r²SCAN run on rhombohedral MgAl₂ZrN₄ in R-3m finished: calculated density = 4.18 g/cm3, energy above the convex hull of competing phases = 185 meV/atom, cohesive energy per atom = 5.65 eV atom⁻¹